Computed values

crystal	symmetry	case	method	result
Zr4AuAlN2	P-6m2	-	DFT (r2SCAN)	energy above hull 98 meV/atom; cohesive energy 6.12 eV/atom; states at Fermi level 0.41 per eV per atom; unenhanced Sommerfeld coefficient 7.76 mJ/(mol K²); density 7.78 g/cm³; formation energy with spin-orbit coupling -1.212 eV/atom
LaNiRhSnAs	P4/nmm, No. 129	-	DFT (r2SCAN)	energy above hull 63 meV/atom; cohesive energy 4.90 eV/atom; states at Fermi level 0.57 per eV per atom; unenhanced Sommerfeld coefficient 6.70 mJ/(mol K²); density 8.48 g/cm³; formation energy with spin-orbit coupling -0.866 eV/atom
Y$_{4}$N$_{2}$Te$_{2}$S	C2/m, No. 12	-	DFT (r2SCAN)	vibrational entropy (50 K) 30.6 J/(mol K); vibrational entropy (100 K) 93.6 J/(mol K); vibrational entropy (200 K) 199.8 J/(mol K); vibrational entropy (298 K) 275.4 J/(mol K); vibrational entropy (600 K) 421.2 J/(mol K); vibrational entropy (1000 K) 533.7 J/(mol K)
CoNi$_{4}$Pt	Imma, No. 74	-	DFT (r2SCAN)	energy above hull 104 meV/atom; cohesive energy 4.80 eV/atom; states at Fermi level 1.15 per eV per atom; unenhanced Sommerfeld coefficient 16.20 mJ/(mol K²); density 11.77 g/cm³; formation energy with spin-orbit coupling 0.037 eV/atom
AgIn$_{12}$Ga$_{6}$	R$\bar{3}$, No. 148	-	DFT (r2SCAN)	cohesive energy 2.50 eV/atom; states at Fermi level 0.39 per eV per atom; unenhanced Sommerfeld coefficient 17.5 mJ/(mol K²); density 6.76 g/cm³
LiGaV$_{4}$O$_{8}$	I$\bar{4}$, No. 82	-	r²SCAN+U	vibrational entropy (50 K) 6 J/(mol K); vibrational entropy (100 K) 34 J/(mol K); vibrational entropy (200 K) 122 J/(mol K); vibrational entropy (298 K) 210 J/(mol K); vibrational entropy (600 K) 414 J/(mol K); vibrational entropy (1000 K) 584 J/(mol K)
TiIn$_{6}$	Fm$\bar{3}$m, No. 225	-	PBEsol+DMFT	electronic heat capacity coefficient γ 12.019 mJ/(mol K²)
Sc$_{2}$NiAl	P4/mmm, No. 123	(110) surface plane, film thickness 4.5 Å	PBEsol+DMFT	electronic heat capacity coefficient γ 15.040 mJ/(mol K²)
MgHfZr	P4/nmm	-	DFT (r2SCAN)	energy above hull 22 meV/atom; cohesive energy 4.59 eV/atom; states at Fermi level 0.89 per eV per atom; unenhanced Sommerfeld coefficient 6.30 mJ/(mol K²); density 7.20 g/cm³; formation energy with spin-orbit coupling 0.000 eV/atom
K$_{2}$HgCl$_{4}$·H$_{2}$O	Pbam, No. 55	-	DFT (r2SCAN)	vibrational entropy (50 K) 61 J/(mol K); vibrational entropy (100 K) 146 J/(mol K); vibrational entropy (200 K) 267 J/(mol K); vibrational entropy (298 K) 347 J/(mol K); vibrational entropy (600 K) 497 J/(mol K); vibrational entropy (1000 K) 612 J/(mol K)
BaEuMgAs2	Cmc21	-	r²SCAN+rVV10	energy above hull 0.0 meV/atom; cohesive energy 3.82 eV/atom; states at Fermi level 0.11 per eV per atom; unenhanced Sommerfeld coefficient 1.35 mJ/(mol K²); density 5.31 g/cm³
Ta$_{5}$Rh	Cmmm, No. 65	-	DFT (r2SCAN)	energy above hull 32 meV/atom; cohesive energy 7.75 eV/atom; states at Fermi level 0.65 per eV per atom; unenhanced Sommerfeld coefficient 9.12 mJ/(mol K²); density 16.24 g/cm³; formation energy with spin-orbit coupling -0.219 eV/atom